First-principles data

DFT-r2SCAN gives InAl2P2As [I-4m2] a conventional cell volume of 274.8 Å³, a number of atoms in the cell of 12 and a volume per atom of 22.90 Å³. DFT-r2SCAN predicts that LiCuP2N4 [I-4] has a conventional cell volume of 150.4 Å³ and a number of atoms in the cell of 16.